Simulation summary

| Crystal | Symmetry | Case | Theory | Remark | Result | observed |
|---|---|---|---|---|---|---|
| Al₂ZnMgSr | #44 | - | PBEsol | - | density of states within about 0.2 eV of the Fermi energy 0.398 states/eV per atom; shear modulus (VRH average) 34.30 GPa; Young's modulus (Voigt–Reuss–Hill average) 84.08 GPa; Drude plasma energy ħω_p averaged over directions 5.073 eV; ρ × λ (directional average) 15.00 10⁻¹⁶ Ω m²; ν_VRH 0.226 | - |
| BiY | #221 | - | SCAN | - | density of states within about 0.2 eV of the Fermi energy 0.969 states/eV per atom | - |
| InZn₂ | #63 | - | LDA | - | density of states within about 0.2 eV of the Fermi energy 0.315 states/eV per atom | - |
| Mo₃W₂Nb₄ | #164 | - | HSE06 | - | density of states within about 0.2 eV of the Fermi energy 0.418 states/eV per atom | - |
| Al₅InAg | #123 | lattice parameters set to AgInGa₅ values | r2SCAN | - | density of states within about 0.2 eV of the Fermi energy 0.349 states/eV per atom | - |
| Ti2Se3 | P21/m | - | PBEsol | - | density of states within about 0.2 eV of the Fermi energy 0.652 states/eV per atom | - |
| Ba4PtAg2 | C2/m | (110) surface, 13.5 Å film | SG4 | - | density of states within about 0.2 eV of the Fermi energy 0.650 states/eV per atom | - |
| WTa₃As₄ | #5 | - | r2SCAN | - | density of states within about 0.2 eV of the Fermi energy 0.413 states/eV per atom | - |
| Al₇Cu | #225 | lattice parameters set to AgAl₇ values | vdW-DF3-opt1 | doubtful | density of states within about 0.2 eV of the Fermi energy 0.333 states/eV per atom | - |
| RhPt₄ | #87 | - | vdW-DF-cx | - | density of states within about 0.2 eV of the Fermi energy 1.904 states/eV per atom | - |
| CoIr₃Ru₂ | #38 | -2% [100] uniaxial strain | PBEsol | - | density of states within about 0.2 eV of the Fermi energy 1.036 states/eV per atom; spin polarisation near the Fermi level 0.99 %; maximum local spin moment 0.786 μ_B; strain energy 9.349 meV/atom; applied uniaxial stress (σ > 0 for tension) -11.29 GPa | - |
| tetragonal YC2 | I4/mmm | +2% uniaxial strain along [110] | TM | - | density of states within about 0.2 eV of the Fermi energy 0.260 states/eV per atom; mean carrier speed at the Fermi energy 9.115 10⁵ m/s | - |
| Heusler AlNi₂Ta | - | (110) surface, 6.3 Å thin film | MGGAC | - | density of states within about 0.2 eV of the Fermi energy 0.863 states/eV per atom | - |
| MgPt2Ni | Cmmm | +2.25% shear strain between [010] and [100] | r²SCAN+rVV10 | - | density of states within about 0.2 eV of the Fermi energy 0.618 states/eV per atom; mean carrier speed at the Fermi energy 4.685 10⁵ m/s; spin polarisation near the Fermi level -45.14 %; maximum local spin moment 0.848 μ_B; strain energy 2.528 meV/atom; shear stress 2.549 GPa | - |
| SnAl | #187 | lattice parameters set to InSn values | HSE06 | - | density of states within about 0.2 eV of the Fermi energy 0.374 states/eV per atom | - |
| hexagonal close-packed Pd | - | - | PBEsol | - | density of states within about 0.2 eV of the Fermi energy 2.361 states/eV per atom; mean carrier speed at the Fermi energy 2.522 10⁵ m/s; shear modulus (VRH average) 44.31 GPa; Young's modulus (Voigt–Reuss–Hill average) 123.9 GPa; single-crystal elastic constant C11 278.2 GPa; single-crystal elastic constant C12 189.5 GPa | Pd (Fm-3m): shear modulus 48.1 GPa (293 K), Young's modulus 117 GPa (cold worked) |
| Sn₂InPd₃ | #187 | at a pressure of 3 GPa | r2SCAN | - | density of states within about 0.2 eV of the Fermi energy 0.441 states/eV per atom | - |
| ZrHfCSb | #186 | - | BEEF-vdW | - | density of states within about 0.2 eV of the Fermi energy 0.495 states/eV per atom | - |
| CuInSn | F-43m | - | WC | - | density of states within about 0.2 eV of the Fermi energy 0.374 states/eV per atom; mean carrier speed at the Fermi energy 11.57 10⁵ m/s | - |
| Pd₃PtP | #12 | (110) surface, 10.6 Å thin film | PBEsol | - | density of states within about 0.2 eV of the Fermi energy 0.546 states/eV per atom | - |
| ZnCuHfMg | #216 | - | WC | - | density of states within about 0.2 eV of the Fermi energy 0.397 states/eV per atom; mean carrier speed at the Fermi energy 6.310 10⁵ m/s | - |
| Cd₅Sr | #191 | - | LDA | - | density of states within about 0.2 eV of the Fermi energy 0.389 states/eV per atom | - |
| Co₃MoSi₄ | #146 | (0001) in-plane biaxial strain of +1% | OFR2 | - | density of states within about 0.2 eV of the Fermi energy 0.752 states/eV per atom | - |
| VMo₂TaSi₄ | #25 | - | AM05 | - | density of states within about 0.2 eV of the Fermi energy 0.578 states/eV per atom | - |
| Ti3Ir2NiAl3 | P-62m | - | optPBE-vdW | - | density of states within about 0.2 eV of the Fermi energy 0.359 states/eV per atom | - |
| Co₂N | #58 | [010]–[100] shear strain: +5.4% | LAK | - | density of states within about 0.2 eV of the Fermi energy 0.750 states/eV per atom | - |
| Ga₂Ir | #71 | - | r²SCAN+SOC | - | density of states within about 0.2 eV of the Fermi energy 0.204 states/eV per atom; mean carrier speed at the Fermi energy 7.518 10⁵ m/s | - |
| GaCuMo₄ | #97 | lattice parameters set to Ta₄CuGa values | HSE06 | - | density of states within about 0.2 eV of the Fermi energy 0.455 states/eV per atom | - |
| IrBa₂O₄ | #139 | - | r2SCAN | - | density of states within about 0.2 eV of the Fermi energy 0.504 states/eV per atom | - |
| GaCuBa | #129 | lattice parameters set to BaPdGa values | vdW-DF-C09 | - | density of states within about 0.2 eV of the Fermi energy 0.877 states/eV per atom | - |
| BaY2S3 | P-3m1 | - | PBEsol | - | density of states within about 0.2 eV of the Fermi energy 0.370 states/eV per atom; shear modulus (VRH average) 45.79 GPa; Young's modulus (Voigt–Reuss–Hill average) 115.3 GPa; single-crystal elastic constant C11 133.9 GPa; single-crystal elastic constant C12 38.15 GPa; single-crystal elastic constant C13 62.13 GPa | - |
| NiPd₂Cu₂Co₃ | #115 | - | r2SCAN | - | density of states within about 0.2 eV of the Fermi energy 0.746 states/eV per atom; spin polarisation near the Fermi level -61.64 %; maximum local spin moment 2.138 μ_B | - |